Computed values

Cd3 O4 Sn1 (space group P3m1, No. 156) was studied in DFT-PBEsol, where its cell volume V (8 atoms) equals 132.3 Å³.
Na1 S2 Sn1 (space group R-3m, No. 166) was studied in r2SCAN+rVV10, where its cell volume V (hexagonal axes) equals 259.4 Å³ and its number of atoms in the cell equals 12.